CaGeO3 (I41/a), Li on Ca's site, site 8c at 0 0 0; DD-RSH-CAM; ε(+3/+2) − Ev 1.86 eV; Ec − ε(+3/+2) 4.54 eV; ε(0/-1) − Ev 2.38 eV; Ec − ε(0/-1) 4.02 eV
CdMgS₃Zn (R3m), -2% strain applied along the [112̄0] axis; SevenNet-0 (machine-learned potential); strain energy per atom 1.671 meV per atom; uniaxial stress (tension positive) -1.155 GPa
Bi2Po3 (R-3m); r2SCAN+rVV10; atomic volume 36.8 A^3/atom
As₂ScTi₃ (I4mm); DFT-r2SCAN; elastic modulus c11 185 GPa; elastic modulus c12 96.0 GPa; elastic modulus c13 75.8 GPa; elastic modulus c33 259 GPa; elastic modulus c44 75.2 GPa; elastic modulus c66 113 GPa